Simulation summary

amorphous Al₀.₆₁Si₀.₃₉O₁.₆₉₅ / r²SCAN+rVV10 (remark: a learned potential made the glass; this method failed its lab check; its conductivities tend to be low) / κ_AF(300 K) 1.13 W m-1 K-1 / thermal diffusivity at 300 K 0.534 mm²/s
amorphous Ta₀.₈₄Ba₀.₁₆O₂.₂₆ / r²SCAN+rVV10 (remark: a learned potential made the glass; this method failed its lab check; its conductivities tend to be low) / κ_AF(300 K) 0.583 W m-1 K-1 / thermal diffusivity at 300 K 0.282 mm²/s
amorphous Zr₀.₅₇Mg₀.₄₃O₁.₅₇ / r²SCAN+rVV10 (remark: a learned potential made the glass; this method failed its lab check; its conductivities tend to be low) / κ_AF(300 K) 1.06 W m-1 K-1 / thermal diffusivity at 300 K 0.419 mm²/s
amorphous Ta46Ti38Ge16 oxide / r²SCAN+rVV10 (remark: a learned potential made the glass; this method failed its lab check; its conductivities tend to be low) / κ_AF(300 K) 0.752 W m-1 K-1 / thermal diffusivity at 300 K 0.332 mm²/s
amorphous Si₀.₄₁Al₀.₃₈Ca₀.₂₁O₁.₆ / r²SCAN+rVV10 (remark: a learned potential made the glass; this method failed its lab check; its conductivities tend to be low) / κ_AF(300 K) 0.969 W m-1 K-1 / thermal diffusivity at 300 K 0.471 mm²/s
amorphous Sb₀.₁Te₀.₂₁Se₀.₆₉ / r²SCAN+rVV10 (remark: a learned potential made the glass; this method failed its lab check; its conductivities tend to be low) / κ_AF(300 K) 0.141 W m-1 K-1 / thermal diffusivity at 300 K 0.112 mm²/s
amorphous C-H (39 at.% H, balance C, 1.629 g/cm3) / r²SCAN+rVV10 (remark: a learned potential made the glass; this method failed its lab check; its conductivities tend to be low) / κ_AF(300 K) 0.863 W m-1 K-1 / thermal diffusivity at 300 K 0.520 mm²/s
amorphous In₀.₃₂Zn₀.₃Zr₀.₂₃Hf₀.₁₅O₁.₅₄ / r²SCAN+rVV10 (remark: a learned potential made the glass; this method failed its lab check; its conductivities tend to be low) / κ_AF(300 K) 0.852 W m-1 K-1 / thermal diffusivity at 300 K 0.328 mm²/s
amorphous Ge₀.₄₂P₀.₀₈Te₀.₁₉Se₀.₃₁ / r²SCAN+rVV10 (remark: a learned potential made the glass; this method failed its lab check; its conductivities tend to be low) / κ_AF(300 K) 0.170 W m-1 K-1 / thermal diffusivity at 300 K 0.121 mm²/s
amorphous Zr₀.₆₄Lu₀.₁₈La₀.₁₃Hf₀.₀₅O₁.₈₄₅ / r²SCAN+rVV10 (remark: a learned potential made the glass; this method failed its lab check; its conductivities tend to be low) / κ_AF(300 K) 0.858 W m-1 K-1 / thermal diffusivity at 300 K 0.358 mm²/s
amorphous Ge₀.₀₇Sb₀.₁₂Se₀.₈₁ / r²SCAN+rVV10 (remark: a learned potential made the glass; this method failed its lab check; its conductivities tend to be low) / κ_AF(300 K) 0.133 W m-1 K-1 / thermal diffusivity at 300 K 0.103 mm²/s
amorphous As₀.₀₅Te₀.₅₈S₀.₃₇ / r²SCAN+rVV10 (remark: a learned potential made the glass; this method failed its lab check; its conductivities tend to be low) / κ_AF(300 K) 0.143 W m-1 K-1 / thermal diffusivity at 300 K 0.117 mm²/s
amorphous Si-C-H-N (20 at.% C, 8 at.% H and 8 at.% N, balance Si, 2.580 g/cm3) / r²SCAN+rVV10 (remark: a learned potential made the glass; this method failed its lab check; its conductivities tend to be low) / κ_AF(300 K) 0.832 W m-1 K-1 / thermal diffusivity at 300 K 0.430 mm²/s
amorphous HfBaSiZrOxNy (Hf:Ba:Si:Zr = 50:24:18:8, O:N = 78:22) / r²SCAN+rVV10 (remark: a learned potential made the glass; this method failed its lab check; its conductivities tend to be low) / κ_AF(300 K) 0.571 W m-1 K-1 / thermal diffusivity at 300 K 0.273 mm²/s
amorphous Ga₀.₂₃Ge₀.₂₁As₀.₂₃Se₀.₃₃ / r²SCAN+rVV10 (remark: a learned potential made the glass; this method failed its lab check; its conductivities tend to be low) / κ_AF(300 K) 0.231 W m-1 K-1 / thermal diffusivity at 300 K 0.148 mm²/s
amorphous Y₀.₅Zr₀.₅O₁.₇₅ / r²SCAN+rVV10 (remark: a learned potential made the glass; this method failed its lab check; its conductivities tend to be low) / κ_AF(300 K) 0.985 W m-1 K-1 / thermal diffusivity at 300 K 0.405 mm²/s